Calculated properties

Formula & Space group & Case & Theory & Remark & Result \\
\hline
Zn$_{3}$MnO$_{4}$ (zinc manganese oxide) & Pmn2$_{1}$, no. 31 & - & r²SCAN+U & the magnetic order is undecided & maximum magnetic moment on an individual atom 4.06 μ_B; magnetization 0.60 T; ferromagnetic stabilization energy relative to the lowest competing magnetic order 0.0 meV per magnetic atom \\
L10 AuCu & P4/mmm & +1.5% biaxial strain in the (001) plane & r2SCAN meta-GGA & - & calculated bandgap energy 0.00 eV \\
MgCd2Hg3Se6 & P3m1 & +1% uniaxial strain along [1-100] & PET-OMat-S (machine-learned potential) & - & strain energy E$_{s}$ 0.418 meV atom⁻¹; axial stress under uniaxial loading (tensile positive) 0.437 GPa \\
La-Th compound LaTh$_{2}$ & I4/mmm, no. 139 & - & PBEsol with the coupling to phonons & - & Sommerfeld constant γ 23.67 mJ/(mol K²) \\